First-principles data

With PET-MAD-S 1.6 (machine-learned potential), we obtain for In2Ga2SeTe3 (space group Fmm2) a unit cell volume of 952.5 Å³ and a number of formula units Z of 4.